First-principles data

Q: What does r²SCAN give for RbCu3S2 (C2/m)?
A: The Rb RMS displacement per axis at 0 K is 0.051 angstrom, the Cu RMS displacement per axis at 0 K is 0.056 angstrom and the S RMS displacement per axis at 0 K is 0.054 angstrom.

Task: estimate the r2SCAN+U result for PuCm$_2$O$_6$ (P-3m1).
Answer: occupation number n_5f per Cm atom 6.9, Cm 5f band centre vs. E$_F$ (occupied states) -1.75 eV, O 2p electron count per atom (filled states) 4.7 and occupied O 2p band center relative to the Fermi level -2.99 eV

Q: What does PET-OMat-S (machine-learned potential) give for MoGeSi (Cmmm)?
A: The volume per atom is 14.4 Å³ per atom.

Q: What does r2SCAN+rVV10 give for I4/mmm WSi2(101) on C2/m BiS2(10-1)?
A: The smallest cross-interface atomic separation is 2.18 angstrom and the interfacial dipole energy is 0.12 eV.

Task: estimate the HSE06 + spin-orbit coupling result for AuSn$_2$As$_3$ (Cc).
Answer: intrinsic conductivity per relaxation time σ/τ at room temperature along the least conductive axis 5.3 ×10¹⁸ per Ω m s, intrinsic conductivity per relaxation time σ/τ at 600 K along the least conductive axis 8.2 ×10¹⁸ per Ω m s and intrinsic conductivity per relaxation time σ/τ at 900 K along the least conductive axis 13 ×10¹⁸ per Ω m s

Q: What does r²SCAN give for Y$_2$PdAu$_3$Al$_4$ (P-4m2)?
A: The Y 4d PDOS at E$_F$ (states/eV/Y atom) is 0.86, the Pd 4d PDOS at E$_F$ (states/eV/Pd atom) is 0.25, the Au 5d PDOS at E$_F$ (states/eV/Au atom) is 0.097 and the Al 3p PDOS at E$_F$ (states/eV/Al atom) is 0.40.

Task: estimate the r²SCAN result for Nb$_{12}$IrSn$_3$ (Pmmm).
Answer: imaginary dielectric function ε$_2$ (interband only) at 3 eV 17 and imaginary dielectric function ε$_2$ (interband only) at 5 eV 10

Task: estimate the r²SCAN result for Sr2CoPtN (P4/mmm).
Answer: largest sphere-integrated spin magnetisation 1.40 μB

Task: estimate the r²SCAN result for HfTiMoCo (P4mm) (remark: metallic, and in good metals electrons carry most of the heat).
Answer: B/G 2.64, compressional wave velocity 4.90 km/s, shear sound velocity 2.46 km/s, average sound velocity 2.76 km/s, θ$_D$ 327 K and lower limit of lattice thermal conductivity 0.87 W/(m·K)

Q: What does r2SCAN+rVV10 and r2SCAN give for Ge$_2$SiAs$_3$ (C2/m)?
A: The electron polaron coupling constant α is 0.077, the conduction-band polaron binding energy is 2.2 meV, the electron effective mass including polaronic renormalisation is 0.40 m₀, the dimensionless Fröhlich hole–phonon coupling constant is 0.097, the h⁺ polaron binding energy is 2.8 meV and the hole polaron effective mass is 0.36 m₀.

Task: estimate the r²SCAN result for ordered LaPd$_2$Sn$_{1.5}$Ge$_{0.5}$ (P-4m2).
Answer: plasma energy ħω_p 4.42 eV, rms electron group velocity at E$_F$ 5.47 ×10⁵ m/s, figure of merit ρ$_{0λ}$ 14.7 ×10⁻¹⁶ Ω m², smallest principal plasma frequency 2.85 eV, largest intraband plasma frequency 5.02 eV and resistivity × MFP along the best axis 11.6 ×10⁻¹⁶ Ω m²

Q: What does r2SCAN+U give for Mg$_2$MnSbO$_6$ (P2$_1$/m)?
A: The electron density-of-states effective mass is 3.6 m₀, the effective density of states for electrons at room temperature is 1.7e+20 cm⁻³, the energy separation to the next conduction band of the same spin is 1.33 eV, the hole effective mass m$_p$* is 4.3 m₀, the valence band DOS mass is 4.8 m₀ and the effective valence band density of states (300 K) is 2.6e+20 cm⁻³.

Task: estimate the r²SCAN result for the (100) surface of VNi$_7$Si$_{16}$ (Fm-3m).
Answer: surface energy σ 1.27 J m-2

Q: What does r2SCAN+rVV10 with dielectric-dependent hybrid r2SCAN band edges give for the AlInAs$_2$(100) [P-4m2] [zincblende (110)]/AlInP$_2$(112) [P-4m2] [zincblende (110)] heterojunction, coincidence cell 4 (remark: not checked against measurements)?
A: The hole barrier from AlInAs$_2$ into AlInP$_2$ is 0.58 eV and the electron barrier from AlInP$_2$ into AlInAs$_2$ is -0.21 eV.

Task: estimate the PBEsol result for ScHfRuCo (P4mm).
Answer: calculated E$_{gap}$ 0.00 eV

Task: estimate the r²SCAN result for BaMg$_4$Ag$_2$Zn (R-3m).
Answer: formation energy per atom -0.11 eV/atom

Q: What does DD-RSH-CAM give for Li on Ge's site in Li4GeO4 (Cmcm)?
A: The charge-state transition level (3-/2-) referenced to the VBM is 6.26 eV and the charge-state transition level (3-/2-) under the CBM is 2.39 eV.

Q: What does r2SCAN+rVV10 shifted to the HSE06 gap give for gallium(II) telluride (R3m)?
A: The calculated excess of the optical onset over the energy gap is 0.99 eV, the energy at which direct absorption first reaches 10 per micrometre is 2.89 eV, the α$_{direct}$ at λ = 589 nm is 1.1 per μm and the ideal solar cell efficiency for a 0.5 μm thick absorber with direct absorption only is 12.4 %.

Q: What does r2SCAN+rVV10 with HSE06 band edges give for the HfGeO$_4$(001) [I4$_1$/a]/Pr$_2$O$_2$Se(0001) [P-3m1] heterojunction (remark: 4f levels left out)?
A: The hole barrier from HfGeO$_4$ into Pr$_2$O$_2$Se is -3.34 eV and the electron barrier from Pr$_2$O$_2$Se into HfGeO$_4$ is -0.102 eV.

Q: What does r2SCAN+U give for the (210) surface of Ti$_2$VO$_4$ (Fdd2)?
A: The surface energy σ is 1.48 J m-2.

Task: estimate the r2SCAN+rVV10 result for CH8CuN2O5P2 (C2/c).
Answer: formation energy relative to the convex hull 246 meV atom⁻¹, crystal binding energy relative to isolated atoms 4.09 eV/atom and theoretical density 2.38 g/cm^3

Q: What does HSE06 give for germanium(IV) sulfide (R-3m)?
A: The calculated minimum direct energy gap is 1.84 eV.

Q: What does r²SCAN give for Rb$_2$InAt$_6$O$_{18}$ (R-3)?
A: The volume per atom is 15.8 Å³ per atom.

Q: What does r²SCAN give for ordered Cd$_{0.5}$Mg$_{0.5}$S$_{0.5}$Te$_{0.5}$ (Pmm2) ((100)-plane biaxial strain: -2.25%) (remark: doubtful: a label or description may not fit the structure that was computed)?
A: The cell length a is 4.253 angstrom, the unit-cell edge length b is 4.472 angstrom and the (100) out-of-plane strain is 2.248 %.